[r²SCAN, with HSE06's ε∞] rhombohedral K2VTe3O12 [R-3m, #166]: highest optical phonon frequency for q → 0 including the nonanalytic term = 829 cm-1